| Compound | Symmetry | Functional | Result |
|---|---|---|---|
| NaCdPO4 | Pnma | r2SCAN | Pugh's ratio B/G 2.33; longitudinal wave speed c_L 5.66 km s⁻¹; transverse speed of sound 2.96 km s⁻¹; mean sound velocity v_m 3.31 km s⁻¹; Debye characteristic temperature 422 K; κ_L,min 1.2 W/(m·K) |
| Mg6Ga5N | R-3c | r2SCAN | stiffness matrix element C11 82.8 GPa; stiffness matrix element C12 51.2 GPa; stiffness matrix element C13 45.1 GPa; stiffness matrix element C33 95.3 GPa; stiffness matrix element C44 36.7 GPa; stiffness matrix element C14 9.5 GPa |